[HSE06 hybrid DFT] BaMoTeO5F2 (P21/c): calculated Eg = 3.90 eV
[HSE06 hybrid DFT] vanadyl selenite (P21/c, no. 14): calculated Eg = 3.20 eV
[GW (G0W0@HSE06)] SiSe (Imma): calculated Eg = 1.45 eV
[HSE06 hybrid DFT] ZrSnF6 (Fm-3m, no. 225): calculated Eg = 5.57 eV
[r²SCAN+rVV10] In4S2Se3Te (Pm), at 4.5 GPa: calculated Eg = 0.00 eV
[HSE06 hybrid DFT] K2CaNiF6 (Fm-3m, no. 225): calculated Eg = 6.71 eV
[HSE06 hybrid DFT] monoclinic LiMnO2 (C2/m): calculated Eg = 3.70 eV
[HSE06 hybrid DFT] La2Re3O9 (P63/m, no. 176): calculated Eg = 2.53 eV
[HSE06 hybrid DFT] SrBi2O6 (P63/mcm, no. 193): calculated Eg = 2.60 eV; vs observed: SrBi2O6 (P-31m): optical gap 1.93 eV (diffuse reflectance)
[r²SCAN+SOC] ReFe2Al (F-43m), on the lattice of MnFe2Al: calculated Eg = 0.00 eV
[r2SCAN meta-GGA] Ta2Sn2S7Se (P3m1, no. 156), sheared by +1.5% between the [11-20] and [1-100] axes: calculated Eg = 0.00 eV
[HSE06 hybrid DFT] Ag4AsSe3 (Cc, no. 9): calculated Eg = 0.00 eV